DFT results

r²SCAN run on RuScSb (space group No. 189) finished: quadrupole coupling size (Ru) = 15.3 MHz, highest NQR line (Ru) = 4.28 MHz
r²SCAN run on HgNd2O4 (space group No. 12) finished: formation energy = -2.77 eV per atom
r²SCAN run on wurtz-stannite CdCu2SiS4, gadolinium-on-cadmium substitution, site fraction 1/4 finished: net spin moment of the cell = 7.926 μB, largest spin moment on one atom = 7.272 μB
r²SCAN run on Cu2PdMg3Y3 (space group No. 189) finished: plasma energy = 3.7 eV, root mean square Fermi speed = 0.35 ×10⁶ m/s, coupling weighted logarithmic mean phonon energy = 11 meV, coupling weighted root mean square phonon energy = 14 meV, lambda times mean square phonon energy = 110 meV², phonon energy below which half of lambda lies = 12 meV
r²SCAN+rVV10 run on C19H16O2 (space group No. 2) finished: bulk modulus = 12 GPa
r²SCAN with HSE06 band edges run on TiSi2-type Al2Ru, aluminum-site vacancy, in the growth regime where the defect forms most readily finished: formation energy with Fermi level in mid gap = 1.07 eV
MACE-MPA-0 (machine-learned potential) run on Na2TaBiO6 (space group R3) finished: volume = 13.0 Å³ per atom
r²SCAN+rVV10 run on MoxZr1−xS2 (x = 0.85) (space group No. 160), random substitutional alloy finished: formation energy = -1.03 eV per atom